tetragonal intermetallic TiNb3 (P4/mmm) by GGA-PBEsol -> unit cell volume (4 atoms) 68.58 Å³
NiSn4 (P3121) by r²SCAN -> unit cell volume (15 atoms) 344.1 Å³
orthorhombic Ga2NAs (Pmc21) by GGA-PBEsol -> cell volume V (Z = 2) 130.3 Å³, volume per atom 16.29 Å³
orthorhombic zirconium niobium carbide Zr3NbC4 (Cmmm) by SCAN+rVV10 -> conventional cell volume 199.4 Å³, number of formula units Z 2, volume per atom 12.46 Å³
Sr3Ca2YAlSn5O18 (P21) by HSE -> unit cell volume 744.6 Å³, number of atoms in the cell 60
rhombohedral barium chromium fluoride BaCrF6 (R-3m) by CHGNet 0.3.0 (machine-learned potential) -> cell volume V (hexagonal axes, Z = 3) 357.4 Å³
β-molybdenum monoboride by r²SCAN -> conventional cell volume 82.40 Å³, number of atoms in the cell 8
tetragonal titanium iron platinum antimonide Ti2FePtSb2 (I-42d) by r2SCAN+rVV10 -> unit cell volume (24 atoms) 434.9 Å³
tetragonal lead platinum nitride PbPtN (P42/mmc) by r²SCAN -> conventional cell volume 116.1 Å³, number of atoms in the cell 6
orthorhombic platinum silicide (Pnma) by SevenNet-l3i5 (machine-learned potential) -> cell volume V 123.1 Å³, number of formula units Z 4
rhombohedral indium gallium aluminum phosphide InGaAl3P5 (R3m) by r²SCAN -> volume of the unit cell (hexagonal axes) 642.8 Å³, number of formula units Z 3
AgAl (P-6m2) by GGA-PBEsol -> unit-cell volume (2 atoms) 32.45 Å³
Sn2PtSSe5 (P3m1) by vdW-DF3-opt2 -> cell volume V (Z = 1) 212.0 Å³
tetragonal manganese thorium nitride MnTh2N2 (I4/mmm) by r2SCAN+rVV10 -> unit cell volume 220.2 Å³, number of atoms in the cell 10
AgCu2I4 (C2) by SevenNet-l3i5 (machine-learned potential) -> conventional cell volume 477.7 Å³, number of formula units Z 2
monoclinic rubidium yttrium hafnium oxide RbY3Hf2O9 (P21/m) by GGA-PBEsol -> cell volume (60 atoms) 835.2 Å³, volume per atom 13.92 Å³
monoclinic CaGaAlSe2S2 (P21) by DFT-LDA -> unit cell volume (Z = 2) 327.5 Å³
Pb15ZnTe16 (Im-3m) by HSE -> cell volume 2177 Å³, number of atoms in the cell 64
orthorhombic silver mercury indium selenide AgHg2InSe4 (Fmm2) by r²SCAN -> unit cell volume (32 atoms) 923.9 Å³
Ta4WRu3 (I4/mmm) by r2SCAN-L -> cell volume V 258.7 Å³, number of formula units Z 2
Zn2SnSiAs4 (I-42m) by PET-OMAD-S (machine-learned potential) -> unit-cell volume 369.8 Å³, number of atoms in the cell 16
triclinic Ag2HgSnS2Se2 (P1) by PET-MAD-S 1.6 (machine-learned potential) -> volume of the unit cell 210.5 Å³, number of atoms in the cell 8
monoclinic magnesium cadmium zinc oxide MgCdZnO3 (Cm) by r²SCAN -> unit cell volume 515.0 Å³, number of formula units Z 8
rhombohedral intermetallic Au2InSn (R3m) by r²SCAN -> volume of the unit cell (hexagonal axes) 277.0 Å³, number of formula units Z 3